Calculated properties

* Ti6MnAs2 in P-62m: r2SCAN slope of ln(magnetic moment) vs. ln(volume) 3.14, bulk modulus (K) 127 GPa
* Hf3MnCo2 in P4/mmm: r2SCAN slope of ln(magnetic moment) vs. ln(volume) 2.19, bulk modulus (K) 157 GPa
* ZrCrGe2 in Pbam: r2SCAN slope of ln(magnetic moment) vs. ln(volume) 1.98, bulk modulus (K) 110 GPa
* TiVIr2 in Cmcm: r2SCAN slope of ln(magnetic moment) vs. ln(volume) 4.05, bulk modulus (K) 252 GPa
* CoNi2InC in P4/mmm: r2SCAN slope of ln(magnetic moment) vs. ln(volume) 1.91, bulk modulus (K) 201 GPa
* Mo2CrB2 in P4/mbm: r2SCAN slope of ln(magnetic moment) vs. ln(volume) 7.05, bulk modulus (K) 288 GPa
* ZnPtRh2O6 in Cmmm: r2SCAN slope of ln(magnetic moment) vs. ln(volume) 0.91, bulk modulus (K) 210 GPa
* V13Mn2 in P-1: r2SCAN slope of ln(magnetic moment) vs. ln(volume) 22.0, bulk modulus (K) 151 GPa
* CeRhGa in Pnma: r2SCAN slope of ln(magnetic moment) vs. ln(volume) 1.65, bulk modulus (K) 81.4 GPa
* V4WAl in Cmmm: r2SCAN slope of ln(magnetic moment) vs. ln(volume) 8.67, bulk modulus (K) 177 GPa
* Sc3SiN in P4/mbm: r2SCAN slope of ln(magnetic moment) vs. ln(volume) 3.05, bulk modulus (K) 123 GPa
* VPt in P4/mmm: r2SCAN slope of ln(magnetic moment) vs. ln(volume) 4.72, bulk modulus (K) 220 GPa
* MnPd2Pt5 in I4/mmm: r2SCAN slope of ln(magnetic moment) vs. ln(volume) 0.61, bulk modulus (K) 224 GPa
* ScFeGe in P-62m: r2SCAN slope of ln(magnetic moment) vs. ln(volume) 0.65, bulk modulus (K) 110 GPa
* Sr2Rh3Sb4 in Fmmm: r2SCAN slope of ln(magnetic moment) vs. ln(volume) 6.73, bulk modulus (K) 46.1 GPa
* Ba3EuRu2O9 in P63/mmc: r2SCAN slope of ln(magnetic moment) vs. ln(volume) 0.50, bulk modulus (K) 107 GPa
* Cu3RuF8 in C2: r2SCAN slope of ln(magnetic moment) vs. ln(volume) 0.01, bulk modulus (K) 47.4 GPa
* simple cubic bismuth: r2SCAN+rVV10 slope of ln(magnetic moment) vs. ln(volume) 6.17, bulk modulus (K) 49.3 GPa; vs experimental value: Bi (R-3m): bulk modulus = 31.3 GPa (293 K)
* Y4GeAs2 in I-42d: r2SCAN slope of ln(magnetic moment) vs. ln(volume) 1.37, bulk modulus (K) 75.3 GPa
* Ti4Co2Ga5 in P2/m: r2SCAN slope of ln(magnetic moment) vs. ln(volume) 3.11, bulk modulus (K) 128 GPa
* BaRu2O8 in C2/m: r2SCAN slope of ln(magnetic moment) vs. ln(volume) 0.02, bulk modulus (K) 28.8 GPa
* Tb3Ni13B2 in P6/mmm: r2SCAN (remark: 4f moments left out) slope of ln(magnetic moment) vs. ln(volume) 1.89, bulk modulus (K) 170 GPa
* Ca2Ir3O9 in Im-3: r2SCAN slope of ln(magnetic moment) vs. ln(volume) 1.98, bulk modulus (K) 98.9 GPa
* ZrTiGa in P4/nmm: r2SCAN slope of ln(magnetic moment) vs. ln(volume) 0.80, bulk modulus (K) 118 GPa